Calculations on SnPb5Te6 (P-31m) with optPBE-vdW yield a volume per atom of 36.1 Å³/atom.

Calculations on Am2(CO3)2(C2O4)·2H2O (Amm2) with r²SCAN shifted to the HSE06 gap yield an energy at which direct absorption first reaches 1 per micrometre of 3.44 eV, a calculated absorption threshold measured from the band-gap energy of 0.09 eV, an energy at which direct absorption first reaches 10 per micrometre of 6.38 eV, a direct optical absorption coefficient α at λ = 589 nm of 0.00 per μm and a theoretical maximum power conversion efficiency of a 0.5 μm thick solar cell from direct absorption of 1.4 %.

Calculations on D022 titanium trialuminide with r2SCAN yield a bare Drude plasma energy of 4.41 eV, a lowest of the three principal unscreened plasma energies of 4.14 eV, a lowest plasmon energy of 16.69 eV, a solar-weighted absorptance of an optically thick sample of 47 %, a VLT (10 nm film) of 15 % and a bandwidth of hyperbolic dispersion of 0.00 eV.

Calculations on Au2Cu4Y3 (C2/m) with r2SCAN yield a reflection dip wavelength λ_dip of 460 nm and a minimum reflectance of the dip of 39 %.

With r2SCAN, we obtain for Al2MnV3 (P4mm) a principal component of the electric field gradient at the manganese site of -1.23 ×10²¹ V/m², a Mn quadrupolar asymmetry parameter ηQ of 0.00, a magnitude of CQ(Mn) of 9.83 MHz and a highest Mn NQR frequency of 2.95 MHz.

With r2SCAN, we obtain for RhCo4Ti (F-43m) a volume per atom of 12.2 Å³/atom.

Calculations on AuLi2NaO2 (Pnnm) with r²SCAN shifted to the HSE06 gap yield an energy at which direct absorption first reaches 1 per micrometre of 4.17 eV, a calculated absorption threshold measured from the band-gap energy of 0.56 eV, an energy at which direct absorption first reaches 10 per micrometre of 4.37 eV, a direct optical absorption coefficient α at λ = 589 nm of 0.00 per μm and a theoretical maximum power conversion efficiency of a 0.5 μm thick solar cell from direct absorption of 0.0 %.

Calculations on Na3SbTe3 (P213) with r²SCAN+rVV10 yield a volume per atom of 30.9 Å³/atom.

Calculations on ScLu15O24 (C2) with r2SCAN yield a root-mean-square displacement of lutetium atoms along a at 298 K of 0.061 Å, a √⟨u_b²⟩ of Lu at 298 K of 0.061 Å, a root mean square atomic displacement (Lu, ∥ c, 298 K) of 0.060 Å, a root-mean-square displacement of scandium atoms along a at 298 K of 0.063 Å, a √⟨u_b²⟩ of Sc at 298 K of 0.063 Å and a root mean square atomic displacement (Sc, ∥ c, 298 K) of 0.063 Å.

Calculations on Ni7Cr (P4/mmm) with r2SCAN yield a reflectivity at 450 nm of 71 %, a reflectivity at 550 nm of 70 %, a reflectivity at 633 nm of 71 % and a reflectivity at 650 nm of 71 %.

Calculations on Sr2Ir3Al9 (Cmcm) with r2SCAN yield an enthalpy of formation of -0.74 eV per atom.

With r2SCAN, we obtain for the (100) surface plane of CuPd2Hf (Pmmn) (9.1 Å film) a mean NN distance of 2.688 Å, a geometric slab thickness excluding atomic radii of 6.849 Å and a shortest interatomic distance d_min of 2.660 Å.

Calculations on Cd5OTe4 (I-4m2) with HSE06 yield a calculated energy band gap of 1.19 eV.

Calculations on CuRhHf (Cmcm) with r2SCAN yield a reflectivity at 450 nm of 48 %, a reflectivity at 550 nm of 51 %, a reflectivity at 633 nm of 55 % and a reflectivity at 650 nm of 56 %.

With r2SCAN, we obtain for Sn3InY4 (Pmm2) a calculated energy band gap of 0.00 eV.

With revPBE+D3, we obtain for B20 chromium monosilicide an enthalpy of formation of -0.46 eV per atom. In the lab, CrSi (P213) shows a formation enthalpy of -15 kcal/mol (298 K).

With r2SCAN, we obtain for HgNpP2O8 (C2/m) a hole effective mass along a of 42 m_0.

With r2SCAN, we obtain for U3O10H2 (P-1) an electron DOS mass mde of 17 m_0, an effective density of states at the conduction band edge at 300 K of 1.8e+21 cm⁻³, an energy separation to the next conduction band of 0.00 eV, a mh* of 4.7 m_0, a m*_DOS,h of 4.5 m_0 and an effective density of states in the valence band at 300 K of 2.4e+20 cm⁻³.

With PBEsol+DMFT at 600 K with a fixed double counting, paramagnetic, we obtain for CrCo2Si (Fm-3m) a DMFT spectral gap in the paramagnetic state of 0.0 eV, a max. local √⟨m_z²⟩ (DMFT) of 3.12 μB and a maximum persistent local magnetic moment along one axis in the paramagnetic state (DMFT) of 2.70 μB.

With r2SCAN, we obtain for Mg2PdAu6 (C2/m) an interband contribution to ε2 at 0.5 eV of 96, an interband contribution to ε2 at 0.75 eV of 62, an interband contribution to ε2 at 1 eV of 38, an interband contribution to ε2 at 1.25 eV of 22, an interband contribution to ε2 at 1.5 eV of 17 and an interband contribution to ε2 at 2 eV of 9.9.

With HSE06+SOC, we obtain for n-type conduction in SnCa4S5 (I4) a Seebeck coefficient (1e+18 cm⁻³ doping, 900 K) of -720 μV/K, a Seebeck coefficient (1e+19 cm⁻³ doping, 900 K) of -522 μV/K, a Seebeck coefficient (1e+20 cm⁻³ doping, 900 K) of -324 μV/K and a Seebeck coefficient (1e+21 cm⁻³ doping, 900 K) of -123 μV/K.

With r²SCAN with HSE06 band edges, we obtain for the Vac_Re defect in ReNa3Rb2O6 (C2/m) (remark: further charges may be stable) an E(−/2−) - E_VBM of 2.84 eV and an E_CBM - E(−/2−) of 0.70 eV.

Calculations on Ac2Sr2S5 (Cmce) with r²SCAN+rVV10 yield a number of electrons in occupied 6d states per Ac atom of 1.9, a number of electrons in occupied 5f states per Ac atom of 0.5, an actinium 5f band centre (filled states only, valence band top at zero) of -2.62 eV, a number of electrons in occupied 3p states per S atom of 4.9 and a sulfur 3p band centre (filled states only, valence band top at zero) of -1.55 eV.

With r2SCAN, we obtain for AgCoY3 (P-1) an elastic tensor component C45 of -3.9 GPa, an elastic tensor component C46 of -1.3 GPa and an elastic tensor component C56 of 0.4 GPa.